{"compound": "ZrMoS2Te2", "space_group": "P3m1", "method": "rev-vdW-DF2", "unit cell volume (6 atoms) [Å³]": 141.1}
{"compound": "cubic Sc4Os2N", "space_group": "Fd-3m, no. 227", "method": "r²SCAN", "conventional cell volume (Z = 16) [Å³]": 1810}
{"compound": "orthorhombic LaInHgSe3", "space_group": "Cmcm, no. 63", "method": "GGA-PBEsol", "cell volume [Å³]": 671.6, "number of atoms in the cell": 24}
{"compound": "orthorhombic K2NaGaAs2", "space_group": "Ibam, no. 72", "method": "GGA-PBEsol", "unit cell volume [Å³]": 647.7, "number of atoms in the cell": 24}
{"compound": "hexagonal Zr4GaAsN2", "space_group": "P-6m2, no. 187", "method": "r²SCAN", "volume of the conventional unit cell [Å³]": 128.2, "number of formula units Z": 1}
{"compound": "cubic VMo3", "space_group": "Fm-3m, no. 225", "method": "PET-OMat-S (machine-learned potential)", "volume of the conventional unit cell [Å³]": 242.4, "number of formula units Z": 4, "volume per atom [Å³]": 15.15}
{"compound": "hexagonal Gd3V2B10", "space_group": "P6/mmm, no. 191", "method": "GGA-PBE", "unit cell volume [Å³]": 154.2, "number of formula units Z": 1}
{"compound": "rhombohedral barium hexafluorogermanate", "space_group": "R-3m, no. 166", "method": "r²SCAN", "unit cell volume (hexagonal axes, Z = 3) [Å³]": 332.6}
{"compound": "cubic Ba2SnRuO6", "space_group": "Fm-3m, no. 225", "method": "r²SCAN", "unit cell volume [Å³]": 542.3, "number of formula units Z": 4, "volume per atom [Å³]": 13.56}
{"compound": "orthorhombic BaVMnH6", "space_group": "Ima2, no. 46", "method": "r²SCAN", "volume of the conventional unit cell (Z = 4) [Å³]": 389.2, "volume per atom [Å³]": 10.81}
{"compound": "Sc2Pt", "space_group": "Pnma", "method": "r²SCAN", "conventional cell volume (12 atoms) [Å³]": 244.2}
{"compound": "orthorhombic NbWS4", "space_group": "Amm2, no. 38", "method": "BEEF-vdW", "unit cell volume [Å³]": 243.6, "number of formula units Z": 2}
{"compound": "triclinic Al4TeSeS2Br4", "space_group": "P1, no. 1", "method": "optB88-vdW", "unit cell volume (12 atoms) [Å³]": 346.8}
{"compound": "tetragonal Ca2Pd3AuAs4", "space_group": "P-4m2, no. 115", "method": "r²SCAN", "cell volume V (Z = 1) [Å³]": 195.8}
{"compound": "trigonal W3CrB8", "space_group": "P3m1, no. 156", "method": "SevenNet-l3i5 (machine-learned potential)", "unit cell volume (12 atoms) [Å³]": 108.0}
{"compound": "tetragonal HfZr2Ru3", "space_group": "P4/mmm, no. 123", "method": "AM05", "unit cell volume [Å³]": 100.5, "number of formula units Z": 1, "volume per atom [Å³]": 16.76}